First-principles data

compound & symmetry & theory & result \\
\hline
Pd$_{2}$Cu$_{3}$Ag$_{2}$ & C2/m & DFT-r2SCAN & distance to the convex hull 53 meV atom⁻¹; E$_{coh}$ 3.70 eV atom⁻¹; N(E$_{F}$) 0.28 per eV per atom; band value of the electronic specific heat coefficient 4.62 mJ/(mol K²); ρ 10.39 g/cm3 \\
Co$_{3}$Rh$_{2}$Ga$_{8}$ & Cmmm & DFT-r2SCAN & distance to the convex hull 65 meV atom⁻¹; E$_{coh}$ 3.99 eV atom⁻¹; N(E$_{F}$) 0.40 per eV per atom; band value of the electronic specific heat coefficient 12.2 mJ/(mol K²); ρ 8.29 g/cm3 \\
ZrNbTe$_{4}$ & P2/m & r2SCAN+rVV10 & distance to the convex hull 45 meV atom⁻¹; E$_{coh}$ 4.55 eV atom⁻¹; N(E$_{F}$) 0.54 per eV per atom; band value of the electronic specific heat coefficient 7.62 mJ/(mol K²); ρ 6.70 g/cm3; formation energy E$_{f}$ calculated with spin–orbit coupling (SOC) -0.753 eV atom⁻¹ \\
La$_{2}$Pd$_{5}$Sn & I4mm & DFT-r2SCAN & distance to the convex hull 89 meV atom⁻¹; E$_{coh}$ 4.74 eV atom⁻¹; N(E$_{F}$) 0.12 per eV per atom; band value of the electronic specific heat coefficient 2.24 mJ/(mol K²); ρ 9.14 g/cm3; formation energy E$_{f}$ calculated with spin–orbit coupling (SOC) -0.782 eV atom⁻¹ \\
Mn$_{5}$Rh$_{6}$Sb & Immm & DFT-r2SCAN & distance to the convex hull 0.0 meV atom⁻¹; E$_{coh}$ 4.78 eV atom⁻¹; N(E$_{F}$) 0.49 per eV per atom; band value of the electronic specific heat coefficient 13.9 mJ/(mol K²); ρ 9.72 g/cm3; formation energy E$_{f}$ calculated with spin–orbit coupling (SOC) -0.498 eV atom⁻¹ \\
ZnInGa$_{2}$ & P4/mmm & DFT-r2SCAN & distance to the convex hull 128 meV atom⁻¹; E$_{coh}$ 2.26 eV atom⁻¹; N(E$_{F}$) 0.34 per eV per atom; band value of the electronic specific heat coefficient 3.20 mJ/(mol K²); ρ 6.92 g/cm3 \\
Sc$_{4}$C$_{2}$O & R$\bar{3}$m & DFT-r2SCAN & distance to the convex hull 24 meV atom⁻¹; E$_{coh}$ 6.33 eV atom⁻¹; N(E$_{F}$) 0.32 per eV per atom; band value of the electronic specific heat coefficient 5.25 mJ/(mol K²); ρ 3.59 g/cm3 \\
quadruple perovskite Mn$_4$Cu$_3$SmO$_{12}$ & Im$\bar{3}$ & r2SCAN+U & distance to the convex hull 2 meV atom⁻¹; N(E$_{F}$) 0.17 per eV per atom; band value of the electronic specific heat coefficient 8.0 mJ/(mol K²); ρ 6.49 g/cm3; net magnetisation without the 4f contribution 10.00 μB per formula unit \\
Mn$_{3}$Ni$_{12}$Si & P4/mmm & DFT-r2SCAN & distance to the convex hull 4 meV atom⁻¹; E$_{coh}$ 4.64 eV atom⁻¹; N(E$_{F}$) 0.52 per eV per atom; band value of the electronic specific heat coefficient 19.8 mJ/(mol K²); ρ 8.47 g/cm3 \\
La$_{2}$YSn$_{2}$ & P4/mbm & DFT-r2SCAN & distance to the convex hull 25 meV atom⁻¹; E$_{coh}$ 4.56 eV atom⁻¹; N(E$_{F}$) 0.59 per eV per atom; band value of the electronic specific heat coefficient 6.90 mJ/(mol K²); ρ 6.25 g/cm3; formation energy E$_{f}$ calculated with spin–orbit coupling (SOC) -0.868 eV atom⁻¹ \\
Ba$_{2}$Pd$_{6}$GeAs & R$\bar{3}$m & DFT-r2SCAN & distance to the convex hull 27 meV atom⁻¹; E$_{coh}$ 4.24 eV atom⁻¹; N(E$_{F}$) 0.43 per eV per atom; band value of the electronic specific heat coefficient 10.0 mJ/(mol K²); ρ 8.09 g/cm3 \\
Na11Zn2O8 & Pmm2 & DFT-r2SCAN & distance to the convex hull 61 meV atom⁻¹; E$_{coh}$ 3.17 eV atom⁻¹; N(E$_{F}$) 0.34 per eV per atom; band value of the electronic specific heat coefficient 16.6 mJ/(mol K²); ρ 2.94 g/cm3 \\
Co$_{4}$GaSe$_{8}$ & F$\bar{4}$3m & DFT-r2SCAN & distance to the convex hull 28 meV atom⁻¹; E$_{coh}$ 3.61 eV atom⁻¹; N(E$_{F}$) 0.72 per eV per atom; band value of the electronic specific heat coefficient 22.1 mJ/(mol K²); ρ 6.13 g/cm3 \\
Ba3FeRu2O9 & P63mc & r2SCAN+U & distance to the convex hull 7 meV atom⁻¹; N(E$_{F}$) 0.17 per eV per atom; band value of the electronic specific heat coefficient 5.9 mJ/(mol K²); ρ 6.73 g/cm3 \\
GdCuAl3 & I4mm & DFT-r2SCAN & distance to the convex hull 0.0 meV atom⁻¹; E$_{coh}$ 4.22 eV atom⁻¹; N(E$_{F}$) 0.24 per eV per atom; band value of the electronic specific heat coefficient 2.85 mJ/(mol K²); ρ 5.49 g/cm3 \\
MgAgIn & P$\bar{6}$2m & DFT-r2SCAN & distance to the convex hull 35 meV atom⁻¹; E$_{coh}$ 2.45 eV atom⁻¹; N(E$_{F}$) 0.29 per eV per atom; band value of the electronic specific heat coefficient 2.04 mJ/(mol K²); ρ 6.73 g/cm3 \\